Simulation summary

According to r2SCAN meta-GGA, DyMoO₄F (#14) (temp. 300 K) has a 100 × F_cubic/F_harmonic at classical thermal displacements of 14, a 4ph percentage of the scattering rate of heat-carrying modes of 17 and a wave-like tunneling share of κ_L in percent of 14. According to r2SCAN meta-GGA, BaHI₃O₉ (#14) has a mean Ba Bader volume of 23.8 Å³, a mean H Bader volume of 2.1 Å³, a mean I Bader volume of 16.4 Å³ and a mean O Bader volume of 15.6 Å³. At the r2SCAN meta-GGA level, MnPdAu2 (I-4m2) shows a reflectance at 450 nm of 49 %, a reflectance at 550 nm of 52 %, a reflectance at 633 nm of 53 % and a reflectance at 650 nm of 53 %. According to r2SCAN meta-GGA, CaCuGa₄ (#63) has a r2SCAN superconducting gap anisotropy on the Fermi surface of 42 %, a ξ_clean (r²SCAN) of 487 nm, a λ_L (clean limit) of 44 nm, a λ⟨ω²⟩ (r2SCAN) of 114 meV² and a logarithmic average phonon frequency ω_log in r2SCAN of 11.6 meV. At the MS-B86bl level, Sc4RuCo (I422) shows a density of states within about 0.2 eV of the Fermi energy of 0.965 states/eV per atom. At the r2SCAN meta-GGA level, ScSbO4 (P21/c) (at 300 K) shows an upper cut-off frequency enclosing 50% of the integrated spectral thermal conductivity κ(ω) of 93 cm^-1 and an upper cut-off frequency enclosing 90% of the integrated spectral thermal conductivity κ(ω) of 218 cm^-1. At the HSE06 hybrid DFT level, SrHfO₃ (strontium hafnium oxide) (#167) shows an atomic volume of 14 Å³/atom. At the HSE06 + SOC level, conduction electrons in La₂MgPtO₆ (#148) shows a maximum S²σ/τ at 300 K of 14 ×10¹⁰ W/(m K² s), a maximum S²σ/τ at 600 K of 30 ×10¹⁰ W/(m K² s) and a maximum S²σ/τ at 900 K of 37 ×10¹⁰ W/(m K² s). According to r2SCAN meta-GGA, Y₆C₂PTe₃ (#12) has a K_0 of 85 GPa. At the r2SCAN shifted to the HSE06 gap level, BaAgZrF7 (Pnma) shows a direct-transition absorption onset at α = 1 × 10⁴ cm⁻¹ of 6.13 eV, a calculated absorption onset energy minus bandgap of 0.53 eV, a direct-transition absorption onset at α = 10 × 10⁴ cm⁻¹ of 8.04 eV, an α at 589 nm (direct transitions only) of 0.00 per μm and a photovoltaic efficiency limit of a 0.5 μm film from direct optical transitions of 0.0 %. According to r2SCAN meta-GGA, a substitutionally disordered alloy of SrZrₓSn₁₋ₓO₃ (x = 0.125) (#62) has an average Zr–O nearest-neighbor distance of 2.08 Å and an average Sn–O nearest-neighbor distance of 2.06 Å. According to HSE06 hybrid DFT, Ag₂TeO₄ (silver(I) tellurate) (#70) has a calculated bandgap of 1.1 eV. At the r2SCAN meta-GGA level, TiAuZn₂ (#216) shows a N(E_F) of 0.47 per eV per atom. According to r2SCAN+U+rVV10, Tl₃TiBr₆ (#14) has an on-site magnetic moment m_Ti of 0.89 Bohr magnetons. According to r2SCAN+rVV10, Ga(NH3)2Cl3 (C2/m) has a mean Ga Bader volume of 8.6 Å³, a mean N Bader volume of 13.9 Å³, a mean H Bader volume of 3.4 Å³ and a mean Cl Bader volume of 30.2 Å³. According to r2SCAN meta-GGA, BaSn(BO3)2 (R-3) has a mass density of 4.80 g cm⁻³, a signed distance to the hull of all other phases (positive above) of -17 meV/atom and a crystal binding energy relative to isolated atoms of 6.08 eV per atom.